Calculated properties

orthorhombic Mg₂(SeO₃)F₂ (space group Pnma, #62) was studied in DFT (r2SCAN), where its isochoric heat capacity (50 K) equals 16.0 J/(mol K), its isochoric heat capacity (100 K) equals 57.6 J/(mol K), its isochoric heat capacity (200 K) equals 120.8 J/(mol K), its isochoric heat capacity (298 K) equals 152.8 J/(mol K), its isochoric heat capacity (600 K) equals 184.8 J/(mol K) and its isochoric heat capacity (1000 K) equals 193.6 J/(mol K).
trigonal VWMoSe₆ (space group P3m1, #156) was studied in PBEsol+DMFT, where its electronic heat capacity coefficient γ equals 14.877 mJ/(mol K²).
tetragonal Sr₄Bi₂O (space group I4mm, #107) was studied in r²SCAN+rVV10, where its isochoric heat capacity (50 K) equals 88.2 J/(mol K), its isochoric heat capacity (100 K) equals 135.1 J/(mol K), its isochoric heat capacity (200 K) equals 161.0 J/(mol K), its isochoric heat capacity (298 K) equals 168.0 J/(mol K), its isochoric heat capacity (600 K) equals 172.9 J/(mol K) and its isochoric heat capacity (1000 K) equals 174.3 J/(mol K).
triclinic VNICl₃ (space group P1̄, #2) was studied in r²SCAN+U+rVV10, where its isochoric heat capacity (50 K) equals 43.2 J/(mol K), its isochoric heat capacity (100 K) equals 79.2 J/(mol K), its isochoric heat capacity (200 K) equals 114.6 J/(mol K), its isochoric heat capacity (298 K) equals 129.0 J/(mol K), its isochoric heat capacity (600 K) equals 142.8 J/(mol K) and its isochoric heat capacity (1000 K) equals 147.0 J/(mol K).
NiRh2S2 (space group Ibam) was studied in DFT (r2SCAN), where its energy above hull equals 109 meV/atom, its cohesive energy equals 4.65 eV/atom, its states at Fermi level equals 0.24 per eV per atom, its unenhanced Sommerfeld coefficient equals 2.85 mJ/(mol K²) and its density equals 8.10 g/cm³.
orthorhombic La₃Ni₂In₇ (space group Cmmm, #65) was studied in a learned potential, harmonic, at constant volume, without any electrons' part, on a structure that the potential relaxed and DFT didn't, where its harmonic heat capacity at 298 K by a learned potential equals 290 J/(mol K).
anti-CdCl2-type Cs₂O (space group R3̄m, #166) was studied in r²SCAN+rVV10, where its vibrational entropy (50 K) equals 33.6 J/(mol K), its vibrational entropy (100 K) equals 68.4 J/(mol K), its vibrational entropy (200 K) equals 113.1 J/(mol K), its vibrational entropy (298 K) equals 141.6 J/(mol K), its vibrational entropy (600 K) equals 192.9 J/(mol K) and its vibrational entropy (1000 K) equals 231.0 J/(mol K). As measured, it has a standard entropy of 146.9 J/(mol K) (hexagonal, 298 K).
triclinic Ag₂S₂O₇ (space group P1̄, #2) was studied in DFT (r2SCAN), where its isochoric heat capacity (50 K) equals 68 J/(mol K), its isochoric heat capacity (100 K) equals 110 J/(mol K), its isochoric heat capacity (200 K) equals 157 J/(mol K), its isochoric heat capacity (298 K) equals 189 J/(mol K), its isochoric heat capacity (600 K) equals 239 J/(mol K) and its isochoric heat capacity (1000 K) equals 258 J/(mol K).
tetragonal Rh₄Zn₃P (space group I4/mmm, #139) was studied in PBEsol+DMFT, where its electronic heat capacity coefficient γ equals 4.336 mJ/(mol K²).
amorphous Si-B-Ca-O-N (cation ratio Si:B:Ca = 78:14:8, N/(N+O) = 0.78) was studied in r²SCAN+rVV10 (remark: a learned potential made the glass), where its vibrational entropy at 300 K equals 1.31 k_B per atom and its zero-point energy equals 111 meV/atom.
Within r²SCAN+U, Na2NiF5 (space group C2/c) is found to have a vibrational entropy (50 K) of 16.8 J/(mol K), a vibrational entropy (100 K) of 53.6 J/(mol K), a vibrational entropy (200 K) of 132.0 J/(mol K), a vibrational entropy (298 K) of 194.4 J/(mol K), a vibrational entropy (600 K) of 320.8 J/(mol K) and a vibrational entropy (1000 K) of 420.0 J/(mol K).
Within DFT (r2SCAN), cubic BaPtZn₃ (space group Pm3̄m, #221) is found to have an energy above hull of 9 meV/atom, a cohesive energy of 2.94 eV/atom, a states at Fermi level of 0.39 per eV per atom, an unenhanced Sommerfeld coefficient of 4.65 mJ/(mol K²), a density of 7.52 g/cm³ and a formation energy with spin-orbit coupling of -0.505 eV/atom.